When V_O in SrSnTeO6 [P312, no. 149] is calculated with r²SCAN with HSE06 band edges (remark: further charges may be stable), the no-phonon line energy for hole trapping by the defect in charge state 0 is 2.35 eV, the lattice relaxation energy for hole capture by the 0 charge state is 1.22 eV, the mean phonon energy ħω for hole capture at q = 0 is 48 meV, the Huang–Rhys factor S (lower bound, hole capture, q = 0) is 25.4, the classical barrier ΔE_b for non-radiative hole capture in the 0 charge state is 0.26 eV and the PL peak position for radiative hole capture by the 0 charge state is 1.13 eV. When Rb3AgF4 [Pmn21, no. 31] is calculated with r²SCAN shifted to the HSE06 gap, the refractive index along the a axis at 589 nm is 1.51, the n (E ∥ b, λ = 589 nm) is 1.52 and the refractive index at 589 nm for light polarized along c is 1.52.